| compound | space group | functional | result |
|---|---|---|---|
| MgLa$_{2}$VO$_{6}$ | R$\bar{3}$, no. 148 | r2SCAN+D3(BJ) | cell volume (hexagonal axes, 30 atoms) 352.8 Å³; volume per atom 11.76 Å³ |
| NiAs-type NiBi | P63/mmc | PET-OMat-S (machine-learned potential) | cell volume V (4 atoms) 78.23 Å³ |
| YCoIn$_{5}$ | P4/mmm, no. 123 | PET-OMat-S (machine-learned potential) | volume of the unit cell (Z = 1) 158.3 Å³ |
| α-pentatantalum trisilicide | - | SevenNet-l3i5 (machine-learned potential) | volume of the unit cell (32 atoms) 514.2 Å³ |
| indium(III) antimonide (InSb) | - | GGA-PBEsol | volume of the unit cell (8 atoms) 274.3 Å³ |
| itsiite (Ba$_{2}$CaSi$_{4}$B$_{2}$O$_{14}$) | - | r²SCAN | volume of the unit cell (Z = 4) 1234 Å³ |
| La$_{5}$Ru$_{2}$Bi | I4/mcm, no. 140 | r²SCAN | cell volume V 969.3 Å³; number of atoms in the cell 32; volume per atom 30.29 Å³ |
| Sr2NbWO5N | Pmmm | rev-vdW-DF2 | volume of the conventional unit cell (Z = 1) 128.8 Å³ |
| LiBiSnTe$_{3}$ | Imm2, no. 44 | r2SCAN+rVV10 | unit cell volume 362.5 Å³; number of atoms in the cell 12; volume per atom 30.21 Å³ |
| Zn$_{3}$HgSSe$_{2}$Te | Pm, no. 6 | optB86b-vdW | unit cell volume 201.5 Å³; number of atoms in the cell 8 |
| WRu | P4/mmm, no. 123 | PET-OMat-S (machine-learned potential) | unit cell volume (2 atoms) 30.05 Å³ |
| Ga2Se | P-3 | r2SCAN+rVV10 | unit cell volume (72 atoms) 1647 Å³ |
| Zr$_{12}$O$_{3}$N | P312, no. 149 | r²SCAN | unit-cell volume 289.3 Å³; number of formula units Z 1 |
| VNi | P4/nmm, no. 129 | GGA-PBEsol | cell volume V (Z = 2) 46.59 Å³ |
| Ba$_{2}$TiZrO$_{6}$ | P4/mmm, no. 123 | GGA-PBE | unit cell volume (10 atoms) 142.0 Å³; volume per atom 14.20 Å³ |
| CdSnO$_{2}$ | P4mm, no. 99 | LDA | unit-cell volume 64.90 Å³; number of atoms in the cell 4; volume per atom 16.23 Å³ |